Computed values

DFT (r2SCAN) run on Mo2Co (I4/mcm) finished: unit cell volume (12 atoms) = 166.8 Å³, volume per atom = 13.90 Å³
bond-order (force field) run on CdZnTe2 (P-4m2) finished: cell volume = 122.4 Å³, number of formula units Z = 1
EAM (force field) run on MoTaW2 (P4mm) finished: unit cell volume = 65.07 Å³, number of formula units Z = 1
MACE-MPA-0 (machine-learned potential) run on TiCo4Ir (F-43m) finished: unit-cell volume (24 atoms) = 294.2 Å³, volume per atom = 12.26 Å³
hybrid DFT (HSE06) run on VMnGa (I4mm) finished: volume of the unit cell (6 atoms) = 74.60 Å³
r²SCAN+rVV10 run on CdAu2SnSe3S (Cm) finished: cell volume (16 atoms) = 414.2 Å³
DFT-PBEsol run on ordered Al0.5Ga0.5BN2 (Amm2) finished: cell volume V = 131.3 Å³, number of atoms in the cell = 16, volume per atom = 8.208 Å³
DFT (r2SCAN) run on Ba8LaYSe10 (P4) finished: cell volume = 681.0 Å³, number of atoms in the cell = 20, volume per atom = 34.05 Å³
DFT-PBEsol run on KAlO2 (potassium metaaluminate) (P-3m1) finished: volume of the conventional unit cell = 44.97 Å³, number of formula units Z = 1
hybrid DFT (HSE06) run on Ti8Cr (I4/mmm) finished: cell volume (Z = 2) = 299.8 Å³
r²SCAN+rVV10 run on Ru2TiSb (I4/mmm) finished: unit cell volume (8 atoms) = 122.5 Å³
GFN1-xTB (tight binding) run on Sn2Si6C5Ge3 (P3m1) finished: unit cell volume (Z = 1) = 246.5 Å³
DFT-PBE run on YCo4Ga (Cmmm) finished: unit-cell volume (12 atoms) = 173.2 Å³
SevenNet-l3i5 (machine-learned potential) run on InSn (C2/m) finished: unit cell volume (4 atoms) = 110.4 Å³
r²SCAN+rVV10 run on Ag2PdBr6 (C2/m) finished: cell volume (Z = 2) = 468.7 Å³
rSCAN run on rock-salt lead monoselenide finished: cell volume (8 atoms) = 235.2 Å³
PBE+D3(BJ) run on ZnSnO2 (P4mm) finished: conventional cell volume = 67.06 Å³, number of formula units Z = 1
revTPSS run on CaAu4Sn (F-43m) finished: unit cell volume = 483.9 Å³, number of formula units Z = 4
PET-OMat-S (machine-learned potential) run on GeBiGaSe4 (I-4m2) finished: unit-cell volume (14 atoms) = 355.2 Å³
PET-MAD-S 1.6 (machine-learned potential) run on La2PdGe (Amm2) finished: unit-cell volume (8 atoms) = 213.3 Å³
DFT-PBE run on CuAlCr4S8 (F-43m) finished: conventional cell volume = 988.7 Å³, number of atoms in the cell = 56
GFN1-xTB (tight binding) run on GeSi9C4 (Cm) finished: conventional cell volume = 432.9 Å³, number of formula units Z = 2
DFT-PBE run on CdZn5O6 (P-4m2) finished: cell volume V (Z = 1) = 157.0 Å³
DFT (r2SCAN) run on ZrCrRuAl (F-43m) finished: volume of the conventional unit cell (Z = 4) = 251.5 Å³, volume per atom = 15.72 Å³
PET-MAD-S 1.6 (machine-learned potential) run on ordered Ga0.5Al0.5P0.5Sb0.5 (P2221) finished: volume of the unit cell = 196.0 Å³, number of atoms in the cell = 8, volume per atom = 24.50 Å³
DFT (r2SCAN) run on Cs2Li3WAs3Se (Pc) finished: unit cell volume (Z = 2) = 552.4 Å³
rev-vdW-DF2 run on CdSnSSe (P63mc) finished: unit cell volume (8 atoms) = 238.2 Å³
SevenNet-0+D3(BJ) (machine-learned potential) run on Pb2CaMoO6 (C2/m) finished: unit cell volume = 288.9 Å³, number of formula units Z = 2
r²SCAN+rVV10 run on Al3SbTe6 (P31m) finished: conventional cell volume (Z = 1) = 338.1 Å³, volume per atom = 33.81 Å³
DFT-PBEsol run on HfTiO2 (P321) finished: unit cell volume = 134.2 Å³, number of formula units Z = 3
DFT-PBE run on L12 TaRh3 (Pm-3m) finished: unit cell volume = 58.92 Å³, number of formula units Z = 1
DFT-PBEsol run on Ti4WCo3 (P4/mmm) finished: volume of the unit cell = 107.2 Å³, number of formula units Z = 1